Simulation summary

At the r²SCAN with HSE06 band edges level, a Zr-on-Nd substitution in monoclinic LiTlNd2Mo4O16 (space group C2/c) (in the growth that favours it most) (remark: further charges may be stable) shows a formation energy with Fermi level in mid gap of 0.76 eV.
According to PET-OMat-S (machine-learned potential), trigonal ordered Ba0.5Sr0.5ZnSn (space group P-3m1) (remark: without LO-TO splitting) has a highest zone-center phonon of 169 cm⁻¹.
At the r2SCAN meta-GGA level, the (0001) surface of ScHfN2 (space group R-3m) (ending in half a plane of Sc over N) shows an outer atoms move out from slab middle (Sc) of -0.20 Å.
When Li2MoO4 (R-3) is measured, the density is 3.03 g/cm³ (single crystal). At the r2SCAN meta-GGA level, rhombohedral Li2MoO4 (space group R-3) shows an energy above hull of 0.0 meV/atom, a cohesive energy of 5.20 eV/atom and a density of 3.07 g/cm³.
According to HISS, a Ge-on-C substitution (2-fold site) in monoclinic CsC2N5 (space group C2/c) (1 in 8) has a theoretical widest gap near the Fermi level of 5.406 eV and a theoretical gap between filled and empty levels of 5.406 eV.
According to r2SCAN meta-GGA, tetragonal La2HfRh4As3 (space group P-4m2) has a field gradient Vzz (La) of 2.93 ×10²¹ V/m², a field gradient's asymmetry (La) of 0.73, a quadrupole coupling size (La) of 14.6 MHz, a highest NQR line (La) of 2.95 MHz, a field gradient Vzz (Hf) of 10.5 ×10²¹ V/m² and a field gradient's asymmetry (Hf) of 0.00.
At the r²SCAN+rVV10 with HSE06 band edges level, a film of TmIn3(100) [Pm-3m] on RbH(100) [Fm-3m] (remark: this method failed a lab check: a barrier's change between two metals on one substrate; 4f levels left out) shows an electron barrier of 0.199 eV and a hole barrier of 3.70 eV.
At the r²SCAN shifted to the HSE06 gap level, orthorhombic LiMnHfS4 (space group Imma) shows a refractive index at long wavelengths of 2.99, an electronic permittivity of 8.97, a refractive index at 589 nm of 2.38, a birefringence at long wavelengths of 0.173, a birefringence at 589 nm of 0.585 and an onset of direct absorption at 1 per μm of 1.24 eV.
At the r2SCAN meta-GGA level, Cu8As (space group I4/mmm) shows a magnetic moment of 0.00 μB per atom.
At the r2SCAN meta-GGA level, orthorhombic TbPtAl (space group Pnma) shows a width of hyperbolic range of 0.00 eV and a mean interband ε2 from 800 to 2500 nm of 39.
According to r²SCAN+rVV10, ZrTeSe4 (space group C2/m) (remark: doubtful: it includes the strain energy of another functional's geometry) has a formation energy of -0.77 eV per atom.
At the r²SCAN + SOC level, orthorhombic CsSr2Cl5 (space group Immm) shows a r2SCAN gap with the coupling of 5.33 eV.
At the r²SCAN+U+rVV10 shifted to the HSE06 gap level, hexagonal KVBr3 (space group P6_3/mmc) shows a refractive index at long wavelengths of 1.83, an electronic permittivity of 3.34, a refractive index at 589 nm of 1.87, a birefringence at long wavelengths of 0.042, a birefringence at 589 nm of 0.050 and a Abbe number of 31.
At the r2SCAN meta-GGA level, monoclinic Np2O5 (space group C2/c) shows a magnetic moment of 0.00 μB per atom.
According to r2SCAN meta-GGA, monoclinic Pd8CuP2 (space group C2/m) has a permittivity at 633 nm (ε1) of -4.7 and a permittivity at 633 nm (ε2) of 19.
At the r²SCAN+rVV10 level, a monoclinic Ag2HfTe3(40-1) slab (space group C2/m) (Te-terminated, with a half-occupied layer of Ag and Te beneath) shows a theoretical gap at face of 0.72 eV.
At the r²SCAN+rVV10 level, RbDy2CuSe4 (space group Cmcm) shows an elastic constant (C44) of 21.6 GPa, an elastic constant (C55) of 28.7 GPa and an elastic constant (C66) of 43.7 GPa.
At the r²SCAN with HSE06 band edges level, a native F interstitial in parascandolaite (KMgF3) shows a transition level above valence band (+1/0) of 0.96 eV, a transition level below conduction band (+1/0) of 8.64 eV, a transition level above valence band (0/-1) of 3.27 eV and a transition level below conduction band (0/-1) of 6.34 eV.
According to r²SCAN + SOC, monoclinic HgCd2S3 (space group Cc) (remark: The undoped crystal's own electrons and holes change the coefficient by 10 μV/K or more up to 10¹⁸ per cm³ at 900 K, and the second set's often at heavier doping and lower temperature too. Those values hang on the gap, and on giving electrons and holes the same relaxation time. r2SCAN usually makes a gap too narrow. HSE06 gives these bands a gap of 1.51 eV) has a undoped Seebeck coefficient with scattering by density of states (600 K) of -744 μV/K and a undoped Seebeck coefficient with scattering by density of states (900 K) of -482 μV/K.
According to r²SCAN+U, orthorhombic V2SiO5 (space group Fddd) has a largest altermagnetic splitting of 0.16 eV, a mean altermagnetic splitting of 0.044 eV and a lead of the best altermagnetic order over the best other of 0.8 meV per magnetic atom.
At the HSE06 hybrid DFT level, Mg2ZnO3 (space group P-3m1) shows a theoretical band gap of 5.03 eV.
According to r2SCAN meta-GGA, GdBe13 (space group Fm-3c) has an elastic constant (C11) of 303 GPa, an elastic constant (C12) of 17.1 GPa and an elastic constant (C44) of 124 GPa.
At the r²SCAN+rVV10 level, tetragonal In2Se5 (space group I4/m) (at 600 K) shows a lattice thermal conductivity within one 100 nm grain (a) of 0.83 W/(m K), a lattice thermal conductivity within one 100 nm grain (b) of 0.83 W/(m K) and a lattice thermal conductivity within one 100 nm grain (c) of 1.1 W/(m K).
At the r²SCAN+rVV10 level, monoclinic ordered LuOI0.5Cl0.5 (space group C2/m) shows a mean Bader basin volume (Lu) of 12.9 Å³, a mean Bader basin volume (O) of 13.0 Å³, a mean Bader basin volume (I) of 46.1 Å³ and a mean Bader basin volume (Cl) of 34.7 Å³.